With RPA+ on r2SCAN's orbitals, we obtain for F interstitial migration in ordered crystalline indium gallium zinc oxide (q=-1) (remark: this method missed its lab check) a migration barrier (along [0 1 0]) of 1.06 eV. Calculations on diffusion of the Ta$_{\mathrm{Ti}}$-V$_{\mathrm{Ti}}$ complex in C54 titanium disilicide with r2SCAN yield a migration barrier (in all three dimensions) of 4.96 eV and a top of the highest hop in which the guest moves of 4.96 eV.